Calculated properties

At the r2SCANh level, cubic PbMg$_{26}$Se$_{27}$ (Fm$\bar{3}$m, no. 225) shows a unit cell volume of 4486 Å³, a number of atoms in the cell of 216 and a volume per atom of 20.77 Å³. At the DFT (r2SCAN) level, tetragonal LiZrIn$_{2}$ (P4/mmm, no. 123) shows a unit cell volume (Z = 1) of 80.28 Å³ and a volume per atom of 20.07 Å³. At the PET-OMAD-S (machine-learned potential) level, trigonal In$_{3}$GaAl$_{2}$N$_{6}$ (P3m1, no. 156) shows a unit cell volume (12 atoms) of 157.1 Å³ and a volume per atom of 13.09 Å³. At the DFT (PBEsol) level, SnPbCd8Se2Te8 (Cmmm) shows a unit cell volume (40 atoms) of 1081 Å³. At the r2SCAN+rVV10 level, tetragonal NiPdTe (P4/nmm, no. 129) shows a unit cell volume (Z = 2) of 99.84 Å³ and a volume per atom of 16.64 Å³. At the PBE+D3(BJ) level, Hf2S3Se (P3m1) (remark: doubtful) shows a unit cell volume of 133.8 Å³ and a number of formula units Z of 1. At the DFT (r2SCAN) level, rhombohedral MgZn$_{5}$S$_{4}$Te$_{2}$ (R3, no. 146) shows a unit cell volume (hexagonal axes) of 825.9 Å³ and a number of atoms in the cell of 36. According to PET-MAD-S 1.6 (machine-learned potential), monoclinic ScGaAl$_{4}$N$_{6}$ (Cm, no. 8) has a unit cell volume of 268.6 Å³ and a number of formula units Z of 2. At the GFN1-xTB (tight binding) level, Pb6SeSTe4 (C2/m) shows a unit cell volume (Z = 2) of 673.2 Å³ and a volume per atom of 28.05 Å³. At the PBE0 level, cubic Mg(NO$_{3}$)$_{2}$ (Pa$\bar{3}$, no. 205) shows a unit cell volume (Z = 4) of 438.8 Å³. According to DFT (PBEsol), B1 RbH has a unit cell volume of 208.1 Å³ and a number of formula units Z of 4. According to r2SCAN+U, Ca4Mn3O9 (Imm2) has a unit cell volume (Z = 2) of 377.6 Å³.